First-principles data

[r²SCAN] La6Ni2Ru [P21/c]: zz component of the Ni electric-field-gradient tensor in its principal axis system = -6.09 ×10²¹ V/m², (Vxx − Vyy)/Vzz at the Ni site = 0.41, magnitude of the Ni quadrupole coupling constant = 23.9 MHz, frequency of the uppermost Ni NQR line = 12.3 MHz, zz component of the Ru electric-field-gradient tensor in its principal axis system = -2.54 ×10²¹ V/m², (Vxx − Vyy)/Vzz at the Ru site = 0.98
[r²SCAN] B1 Ca1 Pd1 Rh2 [#123]: zz component of the Pd electric-field-gradient tensor in its principal axis system = -6.58 ×10²¹ V/m², (Vxx − Vyy)/Vzz at the Pd site = 0.00, magnitude of the Pd quadrupole coupling constant = 105 MHz, frequency of the uppermost Pd NQR line = 31.5 MHz, zz component of the B electric-field-gradient tensor in its principal axis system = 0.40 ×10²¹ V/m², (Vxx − Vyy)/Vzz at the B site = 0.00
[r²SCAN+rVV10] Fr4 Se4 Ti1 [#121]: zz component of the Se electric-field-gradient tensor in its principal axis system = 2.32 ×10²¹ V/m², (Vxx − Vyy)/Vzz at the Se site = 0.19
[r²SCAN] H1 P1 Ti1 [#187]: zz component of the Ti electric-field-gradient tensor in its principal axis system = -1.18 ×10²¹ V/m², (Vxx − Vyy)/Vzz at the Ti site = 0.00, magnitude of the Ti quadrupole coupling constant = 7.03 MHz, frequency of the uppermost Ti NQR line = 1.51 MHz, zz component of the P electric-field-gradient tensor in its principal axis system = 0.48 ×10²¹ V/m², (Vxx − Vyy)/Vzz at the P site = 0.00
[r²SCAN+U] Bi1 Cr2 Fe1 O8 [#12]: zz component of the Bi electric-field-gradient tensor in its principal axis system = -7.68 ×10²¹ V/m², (Vxx − Vyy)/Vzz at the Bi site = 0.97, magnitude of the Bi quadrupole coupling constant = 78.4 MHz, frequency of the uppermost Bi NQR line = 12.0 MHz, zz component of the Fe electric-field-gradient tensor in its principal axis system = 3.99 ×10²¹ V/m², (Vxx − Vyy)/Vzz at the Fe site = 0.46
[r²SCAN+rVV10] As1 Ba5 I5 [#12]: zz component of the As electric-field-gradient tensor in its principal axis system = 5.18 ×10²¹ V/m², (Vxx − Vyy)/Vzz at the As site = 0.38, magnitude of the As quadrupole coupling constant = 38.9 MHz, frequency of the uppermost As NQR line = 19.9 MHz
[r²SCAN+rVV10] Au1 I2 O2 Rb7 [#44]: zz component of the O electric-field-gradient tensor in its principal axis system = 1.55 ×10²¹ V/m², (Vxx − Vyy)/Vzz at the O site = 0.45, magnitude of the O quadrupole coupling constant = 0.962 MHz, frequency of the uppermost O NQR line = 0.278 MHz, zz component of the I electric-field-gradient tensor in its principal axis system = -3.81 ×10²¹ V/m², (Vxx − Vyy)/Vzz at the I site = 0.77
[r²SCAN] Mg4 Pd1 Pt2 [#166]: zz component of the Pd electric-field-gradient tensor in its principal axis system = -0.33 ×10²¹ V/m², (Vxx − Vyy)/Vzz at the Pd site = 0.00, magnitude of the Pd quadrupole coupling constant = 5.31 MHz, frequency of the uppermost Pd NQR line = 1.59 MHz
[r²SCAN] Ba6 Ce1 O8 [#225]: zz component of the Ba electric-field-gradient tensor in its principal axis system = 13.6 ×10²¹ V/m², (Vxx − Vyy)/Vzz at the Ba site = 0.75, magnitude of the Ba quadrupole coupling constant = 77.9 MHz, frequency of the uppermost Ba NQR line = 42.5 MHz, zz component of the Ce electric-field-gradient tensor in its principal axis system = 0.00 ×10²¹ V/m²
[r²SCAN] ScNiAl3 [P21/m]: zz component of the Sc electric-field-gradient tensor in its principal axis system = 3.08 ×10²¹ V/m², (Vxx − Vyy)/Vzz at the Sc site = 0.08, magnitude of the Sc quadrupole coupling constant = 16.4 MHz, frequency of the uppermost Sc NQR line = 3.51 MHz, zz component of the Ni electric-field-gradient tensor in its principal axis system = 2.62 ×10²¹ V/m², (Vxx − Vyy)/Vzz at the Ni site = 0.25
[r²SCAN+U] CaMnSbO6 [P-31c]: zz component of the O electric-field-gradient tensor in its principal axis system = 5.71 ×10²¹ V/m², (Vxx − Vyy)/Vzz at the O site = 0.73, magnitude of the O quadrupole coupling constant = 3.53 MHz, frequency of the uppermost O NQR line = 0.977 MHz
[r²SCAN] Ca12 Sr1 [#139]: zz component of the Sr electric-field-gradient tensor in its principal axis system = 1.25 ×10²¹ V/m², (Vxx − Vyy)/Vzz at the Sr site = 0.00, magnitude of the Sr quadrupole coupling constant = 9.26 MHz, frequency of the uppermost Sr NQR line = 1.54 MHz
[r²SCAN] Mg1 Y7 [#225]: zz component of the Mg electric-field-gradient tensor in its principal axis system = 0.00 ×10²¹ V/m²
[r²SCAN] Pt1 Ru1 Ti2 [#123]: zz component of the Ti electric-field-gradient tensor in its principal axis system = 0.22 ×10²¹ V/m², (Vxx − Vyy)/Vzz at the Ti site = 0.00, magnitude of the Ti quadrupole coupling constant = 1.29 MHz, frequency of the uppermost Ti NQR line = 0.275 MHz, zz component of the Ru electric-field-gradient tensor in its principal axis system = -1.61 ×10²¹ V/m², (Vxx − Vyy)/Vzz at the Ru site = 0.00
[r²SCAN] Nd2 O2 Te1 [#139]: zz component of the O electric-field-gradient tensor in its principal axis system = 0.76 ×10²¹ V/m², (Vxx − Vyy)/Vzz at the O site = 0.00, magnitude of the O quadrupole coupling constant = 0.471 MHz, frequency of the uppermost O NQR line = 0.141 MHz
[r²SCAN] Ho1 S3 Sc1 [#62]: zz component of the Sc electric-field-gradient tensor in its principal axis system = -1.51 ×10²¹ V/m², (Vxx − Vyy)/Vzz at the Sc site = 0.51, magnitude of the Sc quadrupole coupling constant = 8.01 MHz, frequency of the uppermost Sc NQR line = 1.67 MHz